Calculated properties

monoclinic Ga₂O₃, substitutional gold on the gallium site (Au_Ga), Wyckoff position 4i (0.34, 0, 0.19) by HSE06 → transition level above valence band (+2/+1) 1.31 eV, transition level below conduction band (+2/+1) 2.89 eV, transition level above valence band (+1/0) 2.01 eV, transition level below conduction band (+1/0) 2.20 eV, transition level above valence band (0/-1) 3.20 eV, transition level below conduction band (0/-1) 1.01 eV
trigonal CrVC (space group P3m1, #156) by r2SCAN → mean Bader charge (V) 1.05 e, mean Bader charge (Cr) 0.59 e, mean Bader charge (C) -1.64 e
hexagonal Ga₄Rh₂Zr₃ (space group P6̄, #174) by r2SCAN → wavelength (dip in reflectance) 390 nm, reflectance (dip in reflectance) 47 %
stannite ZnAg₂GeS₄ by r2SCAN+rVV10 → energy of formation -0.44 eV per atom [experiment: ZnAg2GeS4 (phase not stated): formation enthalpy = -449.2 kJ/mol (298 K)]